CsK₃Sn₄ [Cmcm] / r²SCAN / magnetic moment 0.00 μB per formula unit
In₂Os₂O₇ [Fd3̄m] / SCAN (remark: another spin order may be lower) / magnetic moment 4.00 μB per formula unit
Hf₃VTe₈ [R3̄m] / rev-vdW-DF2 (remark: doubtful) / magnetic moment 0.00 μB per formula unit
Rb₂Sn₄TeI₈ [I4/m] / HSEsol / magnetic moment 0.00 μB per formula unit
LuZn₂Ga₂ [I4/mmm] / r²SCAN / magnetic moment 0.00 μB per formula unit
Mo₂O₂IBr₃ [P1] / TM (remark: doubtful; another spin order may be lower) / magnetic moment 2.44 μB per formula unit
BaAlGeN₃ [P2₁] / HSE06 / magnetic moment 0.00 μB per formula unit
Ba₇BiTe₅ [Cmcm] / r2SCAN+rVV10 / magnetic moment 0.94 μB per formula unit
hP12-WB2 [P63/mmc] / r2SCAN+rVV10 / magnetic moment 0.00 μB per formula unit
HfZr₂C [Cm] / r²SCAN (remark: the magnetic order is undecided) / magnetic moment 0.02 μB per formula unit
TiAu₃Zn₂ [P4/mmm] / r²SCAN / magnetic moment 0.00 μB per formula unit
Mn₃Ti₂N₅ [I4/mmm] / r²SCAN / magnetic moment 0.00 μB per formula unit